Simulation summary

Compound; Symmetry; Method; Remark; Result
monoclinic BaSrHg2O4; P2/m, #10; HSEsol; -; net moment per formula unit 0.00 μB
cubic Cs2NaTlH6; Fm-3m, #225; DFT-r2SCAN; -; magnetic moment per formula unit 0.00 μB
cubic ThFe4Sb12; Im-3, #204; DFT-r2SCAN; -; net magnetic moment 0.00 μB per formula unit
ilmenite-type CuVO3; R-3, #148; DFT-r2SCAN; -; total magnetic moment 0.00 μB per formula unit
orthorhombic TbOF; Cmme, #67; PBEsol+U; -; magnetic moment 0.00 μB per formula unit
tetragonal Pt2ZnAl; P4/mmm, #123; r²SCAN+rVV10; -; net moment 0.00 μB/formula unit
KNaAg3F5; R3m; r²SCAN+U; -; magnetic moment 0.00 μB/formula unit
hexagonal Ti6Cr6Ge3SiSb2; P-6, #174; DFT-PBEsol; -; magnetic moment 4.91 μB per formula unit
VCd12; Im-3; DFT-r2SCAN; another spin order may be lower; total magnetic moment 3.10 μB per formula unit
triclinic PbLa7Cu16O32; P1, #1; DFT-HSE06; the magnetic order is undecided; total spin moment 1.00 μB per formula unit
Ruddlesden-Popper Sr3Mn2O7; -; DFT-r2SCAN; -; magnetic moment 0.00 μB/formula unit
MgLa2MnO6; R-3; HLE17; other calculations of this phase find no net moment; M_tot 3.00 μB per formula unit
Eu3Pd2; R-3; DFT-r2SCAN; -; magnetic moment 21.66 μB/formula unit
trigonal K2Al2Sb2O7; P-3m1, #164; r²SCAN+rVV10; -; magnetic moment 0.00 μB/formula unit
monoclinic CoNi3Pd2; P2/m, #10; PBEsol+SOC; another spin order may be lower; total magnetization per formula unit 4.40 μ_B
tetragonal LiAlSi2N4; I-4, #82; DFT-r2SCAN; -; total magnetization per formula unit 0.00 μ_B
cubic MgTa2N4; Fd-3m, #227; B3LYP; -; total magnetic moment per formula unit 0.00 μB
tetragonal MgPd14Pt; P4/mmm, #123; DFT-r2SCAN; -; total spin moment 4.77 μB/formula unit
monoclinic LaAcAg2As4; Cm, #8; DFT-r2SCAN; -; total magnetic moment 0.00 μB/formula unit
tetragonal ThCoAl2Si; I4mm, #107; DFT-r2SCAN; -; magnetic moment 0.00 μB/formula unit
orthorhombic Cs3Na2Br5; Cmmm, #65; DFT-r2SCAN; -; total magnetic moment 0.00 μB per formula unit
hexagonal Y2PtGe3; P6/mmm, #191; r²SCAN+rVV10; -; total spin moment 0.00 μB/formula unit
V3Cr2C2N3; R3m; LDA (VWN); another spin order may be lower; net magnetic moment 3.87 μB/formula unit
rhombohedral B6PoO12; R-3, #148; r²SCAN+rVV10; -; total spin moment per formula unit 0.00 μB